{"formula": "Cu5PdSc6", "sg": "Cmmm", "xc": "r2SCAN meta-GGA", "remark": "metallic, and in good metals electrons carry most of the heat", "bulk over shear modulus": 2.33, "longitudinal sound speed [km/s]": 5.29, "transverse sound speed [km/s]": 2.76, "mean sound speed [km/s]": 3.09, "Debye temperature [K]": 357, "minimum lattice thermal conductivity [W/(m K)]": 0.91}
{"formula": "O12TeY6", "sg": "R-3", "case": "Y diffusion via vacancies, ion charge: 3, path: the easiest", "xc": "r2SCAN on a learned potential's paths", "migration barrier [eV]": 2.83}
{"formula": "Sc4N", "sg": "I-43m", "xc": "r2SCAN meta-GGA", "volume [Å³/atom]": 20}
{"formula": "A-type yttrium(III) oxide", "xc": "r2SCAN meta-GGA", "energy above hull [meV/atom]": 55, "cohesive energy [eV/atom]": 7.17, "density [g/cm³]": 5.54, "expt.": "Y2O3 (cubic, Ia-3): cohesive energy = 7.27 eV per atom (atomization enthalpy at 298 K, thermochemical cycle), density = 5.03 g/cm³ (X-ray density)"}